DFT results

Within DFT-r2SCAN, ZnCuPd2 [No. 123] is found to have an abs(CQ) for Cu of 2.67 MHz, a highest zero-field quadrupole resonance frequency of the Cu nuclei of 1.34 MHz, an electric field gradient Vzz at Zn of 0.41 ×10²¹ V/m², an asymmetry parameter of the electric field gradient at Zn of 0.00, an abs(CQ) for Zn of 1.20 MHz and a highest zero-field quadrupole resonance frequency of the Zn nuclei of 0.359 MHz. Ga3PtSr3Ge2 [No. 189] was studied in DFT-r2SCAN, where its abs(CQ) for Ga equals 25.2 MHz, its highest zero-field quadrupole resonance frequency of the Ga nuclei equals 12.9 MHz, its electric field gradient Vzz at Ge equals -20.7 ×10²¹ V/m², its asymmetry parameter of the electric field gradient at Ge equals 0.00, its abs(CQ) for Ge equals 98.3 MHz and its highest zero-field quadrupole resonance frequency of the Ge nuclei equals 16.4 MHz. Ga4Ca2Ba [No. 71] was studied in DFT-r2SCAN, where its abs(CQ) for Ca equals 0.775 MHz and its highest zero-field quadrupole resonance frequency of the Ca nuclei equals 0.149 MHz. Within DFT-r2SCAN, SrCuScS3 [Cmcm] is found to have an abs(CQ) for Cu of 4.68 MHz, a highest zero-field quadrupole resonance frequency of the Cu nuclei of 2.59 MHz, an electric field gradient Vzz at Sc of 0.76 ×10²¹ V/m², an asymmetry parameter of the electric field gradient at Sc of 0.13, an abs(CQ) for Sc of 4.05 MHz and a highest zero-field quadrupole resonance frequency of the Sc nuclei of 0.867 MHz. Within DFT-r2SCAN, GaHfSc2C [No. 123] is found to have an abs(CQ) for Hf of 5629 MHz, a highest zero-field quadrupole resonance frequency of the Hf nuclei of 1206 MHz, an electric field gradient Vzz at Ga of -0.44 ×10²¹ V/m², an asymmetry parameter of the electric field gradient at Ga of 0.00, an abs(CQ) for Ga of 1.80 MHz and a highest zero-field quadrupole resonance frequency of the Ga nuclei of 0.900 MHz. Within DFT-r2SCAN, SrIrCu2 [R-3m] is found to have an abs(CQ) for Cu of 19.9 MHz and a highest zero-field quadrupole resonance frequency of the Cu nuclei of 9.95 MHz. InScPb2S5 [No. 36] was studied in DFT-r2SCAN, where its abs(CQ) for In equals 184 MHz and its highest zero-field quadrupole resonance frequency of the In nuclei equals 28.7 MHz. Hf2CoB2 [P4/mbm] was studied in DFT-r2SCAN, where its abs(CQ) for Co equals 23.9 MHz, its highest zero-field quadrupole resonance frequency of the Co nuclei equals 5.11 MHz, its electric field gradient Vzz at B equals 0.41 ×10²¹ V/m², its asymmetry parameter of the electric field gradient at B equals 0.43, its abs(CQ) for B equals 0.402 MHz and its highest zero-field quadrupole resonance frequency of the B nuclei equals 0.207 MHz. NiCaSi [No. 14] was studied in DFT-r2SCAN, where its abs(CQ) for Ni equals 8.08 MHz, its highest zero-field quadrupole resonance frequency of the Ni nuclei equals 4.42 MHz, its electric field gradient Vzz at Si equals -4.20 ×10²¹ V/m² and its asymmetry parameter of the electric field gradient at Si equals 0.89. Bi2ZnHg2Cs4 [No. 12] was studied in r²SCAN+rVV10, where its abs(CQ) for Zn equals 43.3 MHz, its highest zero-field quadrupole resonance frequency of the Zn nuclei equals 13.0 MHz, its electric field gradient Vzz at Bi equals -24.4 ×10²¹ V/m², its asymmetry parameter of the electric field gradient at Bi equals 0.85, its abs(CQ) for Bi equals 249 MHz and its highest zero-field quadrupole resonance frequency of the Bi nuclei equals 39.0 MHz. Within DFT-r2SCAN, BiAu2Ca [No. 38] is found to have an abs(CQ) for Bi of 198 MHz and a highest zero-field quadrupole resonance frequency of the Bi nuclei of 30.6 MHz. PtCoBiO6 [No. 163] was studied in r²SCAN+U, where its abs(CQ) for Co equals 1.70 MHz, its highest zero-field quadrupole resonance frequency of the Co nuclei equals 0.364 MHz, its electric field gradient Vzz at O equals -13.0 ×10²¹ V/m², its asymmetry parameter of the electric field gradient at O equals 0.54, its abs(CQ) for O equals 8.04 MHz and its highest zero-field quadrupole resonance frequency of the O nuclei equals 2.30 MHz. GaZn2PdSc4 [No. 166] was studied in DFT-r2SCAN, where its abs(CQ) for Zn equals 1.85 MHz, its highest zero-field quadrupole resonance frequency of the Zn nuclei equals 0.555 MHz, its electric field gradient Vzz at Ga equals -1.03 ×10²¹ V/m², its asymmetry parameter of the electric field gradient at Ga equals 0.00, its abs(CQ) for Ga equals 4.26 MHz and its highest zero-field quadrupole resonance frequency of the Ga nuclei equals 2.13 MHz. Within r²SCAN+U, CuO [I4/m] is found to have an abs(CQ) for O of 1.46 MHz and a highest zero-field quadrupole resonance frequency of the O nuclei of 0.432 MHz. Within r²SCAN+U, CrMnSr2O6 [No. 123] is found to have an abs(CQ) for Mn of 5.59 MHz, a highest zero-field quadrupole resonance frequency of the Mn nuclei of 1.68 MHz, an electric field gradient Vzz at Cr of 0.84 ×10²¹ V/m², an asymmetry parameter of the electric field gradient at Cr of 0.00, an abs(CQ) for Cr of 3.04 MHz and a highest zero-field quadrupole resonance frequency of the Cr nuclei of 1.52 MHz. Within r²SCAN+U, CrCuNaCl6 [No. 5] is found to have an abs(CQ) for Cu of 103 MHz, a highest zero-field quadrupole resonance frequency of the Cu nuclei of 51.7 MHz, an electric field gradient Vzz at Cr of 2.06 ×10²¹ V/m², an asymmetry parameter of the electric field gradient at Cr of 0.03, an abs(CQ) for Cr of 7.47 MHz and a highest zero-field quadrupole resonance frequency of the Cr nuclei of 3.74 MHz. Within DFT-r2SCAN, SrBiO(BO3) [P21/c] is found to have an abs(CQ) for Bi of 596 MHz, a highest zero-field quadrupole resonance frequency of the Bi nuclei of 98.8 MHz, an electric field gradient Vzz at B of 3.09 ×10²¹ V/m², an asymmetry parameter of the electric field gradient at B of 0.15, an abs(CQ) for B of 3.04 MHz and a highest zero-field quadrupole resonance frequency of the B nuclei of 1.52 MHz. TiGeSe3 [No. 62] was studied in r²SCAN+rVV10, where its abs(CQ) for Ge equals 24.2 MHz and its highest zero-field quadrupole resonance frequency of the Ge nuclei equals 3.96 MHz. Within r²SCAN+rVV10, C13H13BrO3S [P-1] is found to have an abs(CQ) for Br of 549 MHz and a highest zero-field quadrupole resonance frequency of the Br nuclei of 275 MHz. Within DFT-r2SCAN, Na2Li3CuO4 [C2/m] is found to have an abs(CQ) for Cu of 42.0 MHz, a highest zero-field quadrupole resonance frequency of the Cu nuclei of 21.0 MHz, an electric field gradient Vzz at O of 11.6 ×10²¹ V/m², an asymmetry parameter of the electric field gradient at O of 0.39, an abs(CQ) for O of 7.18 MHz and a highest zero-field quadrupole resonance frequency of the O nuclei of 2.09 MHz. VKP4O12 [No. 12] was studied in r²SCAN+U, where its abs(CQ) for V equals 10.1 MHz and its highest zero-field quadrupole resonance frequency of the V nuclei equals 2.15 MHz. Within r²SCAN+rVV10, LiBaNpSe3 [Cmcm] is found to have an abs(CQ) for Ba of 13.9 MHz and a highest zero-field quadrupole resonance frequency of the Ba nuclei of 7.60 MHz. Nb2SrKO6F [No. 71] was studied in DFT-r2SCAN, where its abs(CQ) for Nb equals 47.2 MHz, its highest zero-field quadrupole resonance frequency of the Nb nuclei equals 7.84 MHz, its electric field gradient Vzz at F equals 3.13 ×10²¹ V/m² and its asymmetry parameter of the electric field gradient at F equals 0.01. GaMnSc [No. 74] was studied in DFT-r2SCAN, where its abs(CQ) for Mn equals 12.7 MHz, its highest zero-field quadrupole resonance frequency of the Mn nuclei equals 3.42 MHz, its electric field gradient Vzz at Ga equals 6.35 ×10²¹ V/m², its asymmetry parameter of the electric field gradient at Ga equals 0.15, its abs(CQ) for Ga equals 26.3 MHz and its highest zero-field quadrupole resonance frequency of the Ga nuclei equals 13.2 MHz. ZnPt2MgSr [No. 119] was studied in DFT-r2SCAN, where its abs(CQ) for Mg equals 1.55 MHz, its highest zero-field quadrupole resonance frequency of the Mg nuclei equals 0.466 MHz, its electric field gradient Vzz at Zn equals 1.14 ×10²¹ V/m², its asymmetry parameter of the electric field gradient at Zn equals 0.00, its abs(CQ) for Zn equals 3.36 MHz and its highest zero-field quadrupole resonance frequency of the Zn nuclei equals 1.01 MHz. Within DFT-r2SCAN, Ir2NbTaLa [No. 119] is found to have an abs(CQ) for Ta of 1355 MHz, a highest zero-field quadrupole resonance frequency of the Ta nuclei of 290 MHz, an electric field gradient Vzz at Nb of 7.40 ×10²¹ V/m², an asymmetry parameter of the electric field gradient at Nb of 0.00, an abs(CQ) for Nb of 57.3 MHz and a highest zero-field quadrupole resonance frequency of the Nb nuclei of 9.54 MHz. ZrAu2Cs2Te4 [No. 21] was studied in r²SCAN+rVV10, where its abs(CQ) for Zr equals 4.96 MHz, its highest zero-field quadrupole resonance frequency of the Zr nuclei equals 1.49 MHz, its electric field gradient Vzz at Te equals 24.5 ×10²¹ V/m² and its asymmetry parameter of the electric field gradient at Te equals 0.83. Within DFT-r2SCAN, Hf2RuSi2 [Immm] is found to have an abs(CQ) for Ru of 35.4 MHz, a highest zero-field quadrupole resonance frequency of the Ru nuclei of 10.0 MHz, an electric field gradient Vzz at Si of 2.56 ×10²¹ V/m² and an asymmetry parameter of the electric field gradient at Si of 0.99. Within DFT-r2SCAN, CrCoN2 [No. 160] is found to have an abs(CQ) for Cr of 3.11 MHz and a highest zero-field quadrupole resonance frequency of the Cr nuclei of 1.56 MHz. Within DFT-r2SCAN, In5Cu2Ca [No. 71] is found to have an abs(CQ) for Cu of 6.52 MHz and a highest zero-field quadrupole resonance frequency of the Cu nuclei of 3.38 MHz. Within DFT-r2SCAN, Ni4Ca3Si4 [No. 217] is found to have an abs(CQ) for Ni of 0.537 MHz, a highest zero-field quadrupole resonance frequency of the Ni nuclei of 0.269 MHz, an electric field gradient Vzz at Si of -4.43 ×10²¹ V/m² and an asymmetry parameter of the electric field gradient at Si of 0.00. Within DFT-r2SCAN, CuNi4La2Sb3 [No. 115] is found to have an abs(CQ) for Cu of 14.8 MHz and a highest zero-field quadrupole resonance frequency of the Cu nuclei of 7.39 MHz.